Simulation summary

At the DFT (PBEsol) level, CuCdHgGaS4 (I-4) shows an energy of formation of -0.49 eV/atom.

According to r2SCAN+rVV10, Pb2Bi2Te4S (P-3m1) has an energy of formation of -0.40 eV/atom.

According to r2SCAN meta-GGA, Li2CdSnBr6 (R3) has an energy of formation of -1.34 eV/atom.

According to r2SCAN meta-GGA, Zr2Fe5SiB2 (Pm) has an energy of formation of -0.30 eV/atom.

At the vdW-DF-cx level, Ag4I3Cl (Pm-3m) (remark: doubtful: it includes the strain energy of another functional's geometry) shows an energy of formation of -0.37 eV/atom.

According to r2SCAN+SOC, Nb8Ir (I4/mmm) has an energy of formation of -0.21 eV/atom.

According to HSE06 hybrid DFT, cubic potassium magnesium trichloride has an energy of formation of -2.04 eV/atom.

According to r2SCAN meta-GGA, a random solid solution of BaTixSn1−xO3 (x = 0.619) (Pm-3m) has an energy of formation of -3.05 eV/atom.